Simulation summary

According to r²SCAN, Ho5Mg3P5S2 (P3m1) (element: Mg) has a mean screening shift of Mg 2p3/2 of 0.60 eV.